{"compound": "rubidium lead trichloride", "space_group": "I4/mcm, #140", "method": "HISS", "remark": "doubtful: it includes the strain energy of another functional's geometry", "energy relative to the R-3c structure [meV/atom]": 1.06}